Computed values

Q: What does r²SCAN+U, scaled to measurement give for NaCaAlF6 (P321)?
A: The Mn²⁺ luminescence energy from r2SCAN+U is 2.38 eV.

Q: What does r²SCAN+U, scaled to measurement give for CaGa2O4 (Pna21)?
A: The Mn²⁺ luminescence energy from r2SCAN+U is 2.16 eV.

Task: estimate the r²SCAN+U, scaled to measurement result for SrCa2F6 (P-3m1).
Answer: Mn²⁺ luminescence energy from r2SCAN+U 2.38 eV

Q: What does r²SCAN+U, scaled to measurement give for Cs2MgSiS4 (C2)?
A: The Mn²⁺ luminescence energy from r2SCAN+U is 1.73 eV.

Q: What does r²SCAN+U, scaled to measurement give for ordered MgSe0.5S0.5 (P-4m2)?
A: The Mn²⁺ luminescence energy from r2SCAN+U is 2.35 eV.

Q: What does r²SCAN+U, scaled to measurement give for Na3Sr2LuW4Re2O24 (I-4) (ion: Mn2+)?
A: The Mn²⁺ luminescence energy from r2SCAN+U is 2.13 eV.